Computed values

Q: What does r2SCAN give for RuCu$_2$Zn$_8$ (space group #12)?
A: The elastic modulus c$_{46}$ is 2.1 GPa.